DFT results

- Br6 Cs1 Pa1 (space group #166): r²SCAN+rVV10 band centre from the valence band top (filled shells, Br 4p) -1.42 eV
- Au1 C1 Ti2 V1 (space group #123): r²SCAN+SOC magnetic anisotropy constant 0.36 MJ/m³, magnetic anisotropy energy 0.16 meV per magnetic atom
- Ge1 Pr1 Sc1 (space group #139): DFT (r2SCAN) mean Bader charge (Pr) 1.24 e, mean Bader charge (Sc) 0.98 e, mean Bader charge (Ge) -2.22 e
- Ba1 In2 Sn3 (space group #191): DFT (r2SCAN) volume 31 Å³ per atom
- LaPd3(110)/Sr3P2O8(01-12) stack, fit 2: r²SCAN+rVV10 (remark: this method failed a lab check: work of separation) work of separation 0.949 J/m²
- NbP2 (space group C2/m), -3% biaxial strain in the (010) plane: hybrid DFT (HSE06) energy relative to the unstrained cell 40.95 meV/atom, mean in-plane stress, positive in tension -13.70 GPa
- BaIn2ZrSe6 (space group P-1): DFT (r2SCAN) calculated band gap 1.0 eV
- Cd2 Hg2 Se5 Zn1 (space group #119), Se vacancy defect, site 2c at 0 0.5 0.25, in the growth that favours it most: r²SCAN+rVV10 with HSE06 band edges formation energy with Fermi level in mid gap 0.75 eV
- Fe14 Ge1 V1 (space group #65): DFT (r2SCAN) nearest neighbours (Fe–Fe) 2.45 Å, nearest neighbours (Fe–Ge) 2.49 Å, nearest neighbours (V–Fe) 2.49 Å
- Hf4 N8 Ti1 Zr2 (space group #139): DFT (r2SCAN) density 9.75 g/cm³, energy above competing phases 22 meV/atom, cohesive energy 7.22 eV/atom, states at Fermi level 0.24 per eV per atom
- Pd1 Sn2 Sr1 Zn1, (100)-oriented film, about 9 Å thick (on the ordered crystal's own axes), with Au for the outermost Pd: hybrid DFT (HSE06) calculated band gap 0.0 eV
- C3H12InN (space group #160): HSE06+D3(BJ) calculated band gap 5.7 eV
- Cr1 Hf1 P1, (001)-oriented film, about 8 Å thick, with Zr for the outermost Hf: DFT (r2SCAN) work function 3.7 eV
- Au10Al2Bi (space group Fmmm): DFT (r2SCAN) mean interband ε2 from 800 to 2500 nm 58
- LiBaIrF6 (space group P312): DFT (r2SCAN) mean electron mass 9.40 electron masses
- Ag1 Al4 Pt1 Y2 (space group #38): DFT (r2SCAN) field gradient Vzz (Ag) 4.26 ×10²¹ V/m²
- Au3 Rb3 Zn4 (space group #164), spin-orbit: if heavy: the Boltzmann equation for a metal (r²SCAN, scaled by Ziman's formula, with PBEsol's spin-orbit correction) phonon-limited resistivity at 77 K by Ziman's formula in r2SCAN, with any correction for spin-orbit coupling 6.29 μΩ cm
- TiRuSi (space group Ima2), (121) surface: DFT (r2SCAN) surface energy 2.5 J/m²
- FeCr2IrO8 (space group Cmmm): r²SCAN+U site moments (Fe) 3.90 μB, site moments (Cr) -1.88 μB, site moments (Ir) 0.46 μB
- RuPt3Al4 (space group P4/mmm): DFT-PBEsol energy of formation -0.9 eV per atom
- Ba2 Ca1 Te2 (space group #127): r²SCAN+rVV10 interband ε2 (0.5 eV) 7.1, interband ε2 (0.75 eV) 9.0, interband ε2 (1 eV) 9.9, interband ε2 (1.25 eV) 11, interband ε2 (1.5 eV) 7.8, interband ε2 (2 eV) 4.9
- Ru1 Si1 Ta1 (space group #46), neutral Si vacancy defect, site 4b at 0.25 0.03 0.58, Si-rich: DFT (r2SCAN) unrelaxed formation energy 3.09 eV, change of net moment 0.0 μB
- Ge1 S1 Se1 (space group #24): DFT-PBEsol (remark: without LO-TO splitting) top optical phonon 377 cm⁻¹
- monoclinic indium(II) selenide: hybrid DFT (HSE06) calculated band gap 1.6 eV [lab value: InSe (layered): band gap = 1.29 eV (indirect)]
- Hf3Si2N3 (space group I4/mmm): DFT-PBEsol volume 13 Å³ per atom
- La4 N1 S3 (space group #139): DFT (r2SCAN) daylight through a 10 nm film 84 %, width of hyperbolic range 0.00 eV, mean interband ε2 from 800 to 2500 nm 3.0
- C1 O1 Zr2 (space group #227): DFT (r2SCAN) volume 13 Å³ per atom
- amorphous Ta60Si40: DFT (r2SCAN) (remark: a learned potential made the glass; this method failed its lab check) total thermal conductivity (600 K) 8.15 W/(m K)
- inverse spinel magnesium orthostannate (space group #74), Mg vacancy defect, site 4c at 0.25 0.25 0.25, in the growth that favours it most: r²SCAN with HSE06 band edges formation energy with Fermi level in mid gap 3.55 eV
- barium hexaselenodiphosphate(IV) (space group #14), N incorporated on the Se sublattice, site 4e at 0.15 0.2 0.96: r²SCAN+rVV10 with HSE06 band edges unpaired electrons (charge +1) 0.00, unpaired electrons (charge 0) 1, unpaired electrons (charge -1) 0.00
- Cu4MnCl6F (space group F-43m): r²SCAN+U field gradient's asymmetry (Cl) 0.03, quadrupole coupling size (Cl) 25.1 MHz, highest NQR line (Cl) 12.6 MHz, field gradient Vzz (F) 0.00 ×10²¹ V/m²
- Zn2Si2AsP3 (space group C2), electrons: HSE06+SOC Seebeck coefficient at 600 K (doping 1e+18 per cm³) -570 μV/K, Seebeck coefficient at 600 K (doping 1e+19 per cm³) -374 μV/K, Seebeck coefficient at 600 K (doping 1e+20 per cm³) -190 μV/K, Seebeck coefficient at 600 K (doping 1e+21 per cm³) -65 μV/K